First-principles data

- Zn₅SSe₃Te (No. 160): r2SCAN cell volume V (hexagonal axes) 696.0 Å³, number of formula units Z 3
- α-tantalum metal: PBEsol unit cell volume 35.38 Å³, number of atoms in the cell 2, volume per atom 17.69 Å³
- hafnium ditelluride (HfTe₂) (No. 164): PBEsol conventional cell volume 85.87 Å³, number of atoms in the cell 3
- Pt2In (P63/mmc): PBEsol unit cell volume (6 atoms) 99.77 Å³, volume per atom 16.63 Å³
- AlGa₃N₄ (No. 156): PBE conventional cell volume 94.46 Å³, number of formula units Z 1
- AuIn (No. 221): r2SCAN+rVV10 cell volume V 40.65 Å³, number of atoms in the cell 2
- Ba₃SrTa₂O₉ (No. 176): r2SCAN volume of the conventional unit cell 495.6 Å³, number of formula units Z 2
- K₂LiInBr₂Cl₄ (No. 1): MACE-MPA-0 (machine-learned potential) cell volume V 344.1 Å³, number of atoms in the cell 10, volume per atom 34.41 Å³
- CrAl₃ (No. 139): r2SCAN+rVV10 (remark: not the ground state) unit cell volume (8 atoms) 115.7 Å³
- NbNi4 (I4/m): r2SCAN unit cell volume 117.5 Å³, number of atoms in the cell 10
- Hg₂Zn₂TeS₃ (No. 8): HSE06 volume of the unit cell 398.0 Å³, number of atoms in the cell 16
- luzonite Cu₃AsS₄: r2SCAN+rVV10 cell volume V 286.2 Å³, number of formula units Z 2
- Te₂AsPCl₂ (No. 8): r2SCAN+D3(BJ) volume of the conventional unit cell 632.0 Å³, number of atoms in the cell 24
- double perovskite strontium yttrium niobate: r2SCAN volume of the conventional unit cell 281.8 Å³, number of atoms in the cell 20, volume per atom 14.09 Å³
- PdPt₃Ag₂S₆ (No. 12): r2SCAN+SOC volume of the conventional unit cell (Z = 2) 448.3 Å³, volume per atom 18.68 Å³
- GeSi₆C₇ (No. 119): GFN1-xTB (tight binding) conventional cell volume 319.3 Å³, number of atoms in the cell 28
- YCuSe2 (R-3m): rev-vdW-DF2 unit cell volume (hexagonal axes, Z = 3) 347.9 Å³
- Ba₄Ge₃O₁₀ (No. 5): r2SCAN volume of the conventional unit cell 572.2 Å³, number of atoms in the cell 34
- AuZn₂Pb (No. 123): PET-OMAD-S (machine-learned potential) unit cell volume 76.39 Å³, number of formula units Z 1
- Heusler TiRu2Al (Fm-3m): r2SCAN volume of the conventional unit cell (Z = 4) 222.3 Å³
- antimony phosphide (SbP) (No. 164): r2SCAN+D3(BJ) cell volume (4 atoms) 110.4 Å³
- ScAlN2 (P3m1): r2SCAN volume of the conventional unit cell (4 atoms) 49.58 Å³, volume per atom 12.40 Å³
- manganese mononitride (MnN) (No. 59): r2SCAN unit cell volume 140.0 Å³, number of formula units Z 6, volume per atom 11.67 Å³
- HgTh6Te5 (P4/mmm): r2SCAN+rVV10 cell volume V 678.5 Å³, number of formula units Z 2